First-principles data

Within SevenNet-l3i5 (machine-learned potential), Lu<sub>2</sub>Ni<sub>2</sub>Ga [Immm, orthorhombic] is found to have a wavenumber of the lowest-lying optical phonon at the Brillouin zone centre (negative if imaginary) of 89.37 cm^-1.
Within rVV10, TiMo<sub>3</sub>Se<sub>2</sub>Te<sub>6</sub> [P3m1, trigonal] ([1-100] axis strained uniaxially by -2%) is found to have a wavenumber of the lowest-lying optical phonon at the Brillouin zone centre (negative if imaginary) of 13.14 cm^-1.
Within GGA-PBEsol, Mg<sub>2</sub>Zn<sub>3</sub>CdS<sub>2</sub>Se<sub>4</sub> [P1, triclinic] (under biaxial strain of -4.5% in the (100) plane, other dimensions fixed) is found to have a wavenumber of the lowest-lying optical phonon at the Brillouin zone centre (negative if imaginary) of 35.53 cm^-1.
Within vdW-DF-C09, Ga2InAsSb2 [Imm2] is found to have a wavenumber of the lowest-lying optical phonon at the Brillouin zone centre (negative if imaginary) of 36.27 cm^-1.
Sc<sub>2</sub>InAl<sub>2</sub>N<sub>5</sub> [C2/m, monoclinic] (under biaxial strain of +2% in the (001) plane, other dimensions fixed) was studied in r²SCAN, where its wavenumber of the lowest-lying optical phonon at the Brillouin zone centre (negative if imaginary) equals -98.56 cm^-1, its mean electronic dielectric constant ε<sub>∞</sub> equals 7.160 and its long-wavelength index of refraction (isotropic average) equals 2.676.
HfZnNi [I4mm, tetragonal] was studied in PET-OMat-S (machine-learned potential), where its wavenumber of the lowest-lying optical phonon at the Brillouin zone centre (negative if imaginary) equals 135.5 cm^-1.
SnSi<sub>3</sub> [P-6m2, hexagonal] ([0001] axis strained uniaxially by -0.5%) was studied in r²SCAN, where its wavenumber of the lowest-lying optical phonon at the Brillouin zone centre (negative if imaginary) equals 52.02 cm^-1, its directionally averaged lattice thermal conductivity κ<sub>L</sub> at room temperature equals 46.12 W m⁻¹ K⁻¹, its κ<sub>ph</sub>(300 K) perpendicular to the c axis equals 56.13 W m⁻¹ K⁻¹, its c-axis phonon thermal conductivity κ<sub>ph</sub> at room temperature equals 26.09 W m⁻¹ K⁻¹ and its directionally averaged lattice thermal conductivity at room temperature without isotope scattering equals 51.50 W m⁻¹ K⁻¹.
Ge<sub>9</sub>Sn [I-4, tetragonal] was studied in GFN1-xTB (tight binding), where its wavenumber of the lowest-lying optical phonon at the Brillouin zone centre (negative if imaginary) equals 68.85 cm^-1.
Within HSE, CuV<sub>2</sub>O<sub>6</sub> [P-1, triclinic] ([001] axis strained uniaxially by -1%) is found to have a wavenumber of the lowest-lying optical phonon at the Brillouin zone centre (negative if imaginary) of 99.24 cm^-1.
MoN [P6<sub>3</sub>/mmc, hexagonal] (under biaxial strain of +2.4% in the (10-10) plane, other dimensions fixed) was studied in PET-OMAD-S (machine-learned potential), where its wavenumber of the lowest-lying optical phonon at the Brillouin zone centre (negative if imaginary) equals 102.2 cm^-1.
Within GGA-PBEsol, Co3AlNi2 [P3m1] is found to have a wavenumber of the lowest-lying optical phonon at the Brillouin zone centre (negative if imaginary) of 86.74 cm^-1.
In<sub>3</sub>Sn<sub>2</sub> [P-3m1, trigonal] was studied in HSE03, where its wavenumber of the lowest-lying optical phonon at the Brillouin zone centre (negative if imaginary) equals 39.25 cm^-1.